{"compound": "Pt2In3Ga", "space_group": "Pn-3m", "method": "r2SCAN meta-GGA", "volume of the conventional unit cell [Å³]": 251.0, "number of formula units Z": 2, "volume per atom [Å³]": 20.92}
{"compound": "HfV2Ga4", "space_group": "I4/mmm", "method": "r2SCAN meta-GGA", "unit cell volume (14 atoms) [Å³]": 211.2}
{"compound": "zinc-blende cadmium(II) selenide", "method": "WC", "cell volume [Å³]": 227.3, "number of formula units Z": 4}
{"compound": "Ba2Mg6Si3", "space_group": "P-62m", "method": "SevenNet-l3i5 (machine-learned potential)", "unit cell volume [Å³]": 291.3, "number of atoms in the cell": 11, "volume per atom [Å³]": 26.48}
{"compound": "Sr2NiIr", "space_group": "R3m", "method": "r²SCAN+rVV10", "volume of the unit cell (hexagonal axes, 12 atoms) [Å³]": 360.0}
{"compound": "RbTbSe2", "space_group": "R-3m", "method": "HSE06 hybrid DFT", "cell volume V (hexagonal axes) [Å³]": 371.4, "number of formula units Z": 3}
{"compound": "MgCd3SeTe3", "space_group": "P3m1", "method": "rMS-RPBEl", "unit cell volume (8 atoms) [Å³]": 272.4}
{"compound": "HfMoN2", "space_group": "Pmm2", "method": "DFT (PBEsol)", "unit cell volume (4 atoms) [Å³]": 42.64}
{"compound": "Mo2W5", "space_group": "R-3m", "method": "DFT (PBEsol)", "volume of the unit cell (hexagonal axes) [Å³]": 327.3, "number of formula units Z": 3}
{"compound": "Tl3TaS4", "space_group": "I-43m", "method": "r2SCAN meta-GGA", "volume of the unit cell (Z = 2) [Å³]": 464.9}
{"compound": "Nb4CoAl", "space_group": "P4/mcc", "method": "r2SCAN meta-GGA", "unit-cell volume [Å³]": 198.2, "number of atoms in the cell": 12}
{"compound": "GeIrO4", "space_group": "P-421m", "method": "r2SCAN meta-GGA", "unit cell volume (72 atoms) [Å³]": 718.6, "volume per atom [Å³]": 9.980}
{"compound": "L21 Co2CrAl", "method": "r2SCAN meta-GGA", "unit cell volume [Å³]": 181.9, "number of formula units Z": 4}
{"compound": "YBeC2", "space_group": "Pbam", "method": "r2SCAN meta-GGA", "unit cell volume (Z = 4) [Å³]": 172.3}
{"compound": "half-Heusler TiCoSb", "space_group": "F-43m", "method": "DFT (PBEsol)", "unit-cell volume [Å³]": 197.0, "number of formula units Z": 4}
{"compound": "V4Cr", "space_group": "R-3m", "method": "r2SCAN meta-GGA", "unit cell volume (hexagonal axes, 15 atoms) [Å³]": 192.0}
{"compound": "Cr3TiSi4", "space_group": "R3", "method": "DFT (PBE)", "conventional cell volume (hexagonal axes, Z = 3) [Å³]": 307.5}
{"compound": "Cd2HgAsI3", "space_group": "Pm", "method": "DFT-LDA", "conventional cell volume (Z = 1) [Å³]": 245.3}
{"compound": "HgZnS2", "space_group": "R3m", "method": "MACE-MPA-0+D3(BJ) (machine-learned potential)", "conventional cell volume (hexagonal axes) [Å³]": 271.4, "number of formula units Z": 3}
{"compound": "rhombohedral barium metatitanate", "space_group": "R3m", "method": "PET-OMat-S (machine-learned potential)", "cell volume V (hexagonal axes, 15 atoms) [Å³]": 203.5}
{"compound": "wurtzite cadmium monoxide", "method": "PBE+SOC", "volume of the conventional unit cell (Z = 2) [Å³]": 67.81}
{"compound": "TaAlF5", "space_group": "C2/m", "method": "BLYP", "unit cell volume [Å³]": 184.6, "number of atoms in the cell": 14}
{"compound": "Ge3SeTe2", "space_group": "P3m1", "method": "DFT (PBEsol)", "unit-cell volume [Å³]": 147.9, "number of formula units Z": 1}
{"compound": "InGa2AlO6", "space_group": "Pna21", "method": "r2SCAN meta-GGA", "unit-cell volume [Å³]": 432.4, "number of atoms in the cell": 40}